r²SCAN predicts that Fe2AsP3 in Pm has an E_nonpolar − E_polar of 580 meV atom⁻¹.

r²SCAN+U gives the Ga2CoF9 (100) surface in C2/m (terminated by a half-occupied layer of F, with Ga beneath) a calculated electronic band gap of the surface of 2.47 eV.